DFT results

- RaF₄ (R-3m, No. 166): r²SCAN computed lowest direct bandgap including spin-orbit interaction 1.95 eV
- K₃NpO₄(OH)₂ (Pccn, No. 56): r²SCAN computed lowest direct bandgap including spin-orbit interaction 1.37 eV
- RbPaS₃ (Pm-3m, No. 221): r²SCAN+rVV10 computed lowest direct bandgap including spin-orbit interaction 1.22 eV
- Li₂Ag₂HgF₆ (C2/m, No. 12): r²SCAN computed lowest direct bandgap including spin-orbit interaction 1.17 eV
- CaPtF6 (P-31c): r²SCAN computed lowest direct bandgap including spin-orbit interaction 2.99 eV
- B₂TeO₆ (P2₁/c, No. 14): r²SCAN computed lowest direct bandgap including spin-orbit interaction 4.05 eV
- C7H7NS4W (P-1): r²SCAN+rVV10 computed lowest direct bandgap including spin-orbit interaction 1.64 eV
- lithium tellurate (P4₁22, No. 91): r²SCAN computed lowest direct bandgap including spin-orbit interaction 3.27 eV